Simulation summary

orthorhombic O3Te (space group Pnma)
functional: r2SCAN
net magnetic moment per f.u.: 0.00 Bohr magnetons

rhombohedral Mo3NiSe8 (space group R-3)
functional: PBEsol
remark: another spin order may be lower
net magnetic moment per f.u.: 3.60 Bohr magnetons

tetragonal CuNi2Pt (space group P4/mmm)
functional: WC
net magnetic moment per f.u.: 1.03 Bohr magnetons

orthorhombic Cu3La (space group Immm)
functional: r2SCAN+rVV10
net magnetic moment per f.u.: 0.00 Bohr magnetons

monoclinic CdMnS2 (space group Cm)
functional: r2SCAN
net magnetic moment per f.u.: 0.00 Bohr magnetons

cubic F12Fe2KLi2Rb3 (space group Pn-3m)
functional: r2SCAN
remark: the magnetic order is undecided
net magnetic moment per f.u.: 0.00 Bohr magnetons

tetragonal BiF5 (space group I4/m)
functional: rev-vdW-DF2
net magnetic moment per f.u.: 0.00 Bohr magnetons

triclinic Li2(NH3)CN2 (space group P1)
functional: r2SCAN+rVV10
net magnetic moment per f.u.: 0.00 Bohr magnetons

Cu2SiO4 (space group I-42m)
functional: PBEsol+U
remark: not the ground state
net magnetic moment per f.u.: 2.00 Bohr magnetons

monoclinic NiO5Zr2 (space group P2/m)
functional: r2SCAN+U
net magnetic moment per f.u.: 0.00 Bohr magnetons

rhombohedral Li2NbO6Ta (space group R3)
functional: PBE
net magnetic moment per f.u.: 0.00 Bohr magnetons

hexagonal FePt3 (space group P63/mmc)
functional: r2SCAN
net magnetic moment per f.u.: 4.96 Bohr magnetons

Nd7ThB48 (space group Pm-3m)
functional: r2SCAN
remark: 4f moments left out
net magnetic moment per f.u.: 0.00 Bohr magnetons

monoclinic Br2CuFV (space group P2/m)
functional: PBEsol+U
remark: another spin order may be lower
net magnetic moment per f.u.: 3.0 Bohr magnetons

hexagonal Sb5TiU3 (space group P63/mcm)
functional: PBE
net magnetic moment per f.u.: 7.86 Bohr magnetons

cubic Mn2N4V (space group Fd-3m)
functional: r2SCAN
net magnetic moment per f.u.: 6.91 Bohr magnetons

monoclinic CsCuFe2I8 (space group C2/m)
functional: r2SCAN+U+rVV10
net magnetic moment per f.u.: 0.00 Bohr magnetons

orthorhombic AcAgBaPd (space group Amm2)
functional: r2SCAN
net magnetic moment per f.u.: 0.00 Bohr magnetons

sidorenkite (CMnNa3O7P)
functional: r2SCAN
remark: other calculations of this phase find no net moment
net magnetic moment per f.u.: 5.00 Bohr magnetons

orthorhombic Co3Pt5 (space group Cmmm)
functional: r2SCAN
net magnetic moment per f.u.: 8.22 Bohr magnetons

Cu9Ti2O6(B2O5)2(BO3)2 (space group P-1)
functional: r2SCAN
net magnetic moment per f.u.: 0.00 Bohr magnetons

monoclinic InSe2 (space group C2/m)
functional: r2SCAN+rVV10
net magnetic moment per f.u.: 0.00 Bohr magnetons

orthorhombic Ge5Pt3Sm2 (space group Ibam)
functional: r2SCAN
remark: 4f moments left out
net magnetic moment per f.u.: 0.00 Bohr magnetons

AgBe4VO7 (space group P63mc)
functional: r2SCAN
net magnetic moment per f.u.: 0.00 Bohr magnetons

rhombohedral C2MnNa2O6 (space group R-3)
functional: r2SCAN+U
net magnetic moment per f.u.: 0.00 Bohr magnetons

monoclinic K4Nb2S11 (space group C2)
functional: r2SCAN+rVV10
net magnetic moment per f.u.: 0.00 Bohr magnetons

tetragonal InPu2Rh2 (space group P4/mbm)
functional: optB86b-vdW+SOC
net magnetic moment per f.u.: 8.67 Bohr magnetons

MnRh2 (space group C2/m)
functional: PBEsol
remark: not the ground state
net magnetic moment per f.u.: 2.63 Bohr magnetons

orthorhombic Co5Ge6NiZr (space group Cmm2)
functional: v2-sregTM
remark: another spin order may be lower
net magnetic moment per f.u.: 0.56 Bohr magnetons

HfZr3C2 (space group R-3m)
functional: r2SCAN+rVV10
net magnetic moment per f.u.: 0.00 Bohr magnetons

UMnPN (space group P4/nmm)
functional: r2SCAN+rVV10
net magnetic moment per f.u.: 0.00 Bohr magnetons

AlTe2 (space group P63mc)
functional: r2SCAN+D4
net magnetic moment per f.u.: 0.00 Bohr magnetons